DFT results

Ba2GaSe4 (#14)
functional: HSE06+D3
volume of the unit cell (56 atoms): 1628 Å³

PAsTe3 (P21/m)
functional: PET-OMat-S (machine-learned potential)
volume of the unit cell (10 atoms): 292.9 Å³

Pt3Ni4Cu (#139)
functional: r²SCAN
remark: doubtful
volume of the unit cell: 202.3 Å³
number of formula units Z: 2

LuCoGe (#62)
functional: PBE
volume of the unit cell (Z = 4): 200.0 Å³

CdZn3TeSe3 (#160)
functional: r2SCAN+rVV10
volume of the unit cell (hexagonal axes, 24 atoms): 605.8 Å³

Hf2Pd3Au3 (#115)
functional: r²SCAN
volume of the unit cell (Z = 1): 134.5 Å³

Rb2TiF6 (#164)
functional: LDA
volume of the unit cell: 131.5 Å³
number of atoms in the cell: 9

Ba2VO4 (#139)
functional: optB86b-vdW
volume of the unit cell: 205.7 Å³
number of atoms in the cell: 14
volume per atom: 14.69 Å³

hexagonal Ni2In
functional: PBEsol
volume of the unit cell: 80.68 Å³
number of atoms in the cell: 6

LiScPd2 (#123)
functional: WC
volume of the unit cell: 60.76 Å³
number of atoms in the cell: 4
volume per atom: 15.19 Å³

Ta2Au3 (P4/nmm)
functional: HSE06
volume of the unit cell (10 atoms): 173.6 Å³

CdMnInBr5 (C2/c)
functional: r2SCAN+U+rVV10
volume of the unit cell: 1016 Å³
number of atoms in the cell: 32
volume per atom: 31.74 Å³

AgHfNbO5 (#15)
functional: r²SCAN
volume of the unit cell (Z = 4): 502.7 Å³

CaAuO2 (C2/m)
functional: MACE-MPA-0 (machine-learned potential)
volume of the unit cell (16 atoms): 232.6 Å³

Cd2SSe (#115)
functional: PBEsol
volume of the unit cell: 105.9 Å³
number of formula units Z: 1
volume per atom: 26.47 Å³

HfTi2C3 (#164)
functional: PBE
volume of the unit cell (Z = 1): 66.20 Å³
volume per atom: 11.03 Å³

Co4PtNi (#187)
functional: HSEsol
volume of the unit cell (6 atoms): 73.02 Å³

C10H8Br2F2N2Pd (#2)
functional: rVV10
volume of the unit cell (25 atoms): 299.4 Å³

Sr3Mg4La (#123)
functional: PBEsol
volume of the unit cell (Z = 1): 269.7 Å³

La2Zn2Al4SiGe (#38)
functional: optB86b-vdW
volume of the unit cell: 393.1 Å³
number of formula units Z: 2
volume per atom: 19.65 Å³

YbAu3 (#59)
functional: r²SCAN
volume of the unit cell (8 atoms): 151.7 Å³
volume per atom: 18.96 Å³

β-LuBO3
functional: PET-OMat-S (machine-learned potential)
volume of the unit cell (hexagonal axes, 30 atoms): 339.7 Å³

TaNb2MoP4 (#25)
functional: r2SCAN+D3(BJ)-ATM
volume of the unit cell (8 atoms): 123.2 Å³

BaScO2I (#63)
functional: PBEsol
volume of the unit cell: 469.0 Å³
number of atoms in the cell: 20
volume per atom: 23.45 Å³